FePdS₂ (P-6m2, No. 187)
functional: r2SCAN meta-GGA
remark: another spin order may be lower
net moment m per formula unit: 2.51 μ_B

Br₄MgS₂ (P2₁2₁2, No. 18)
functional: r²SCAN+rVV10
net moment m per formula unit: 0.00 μ_B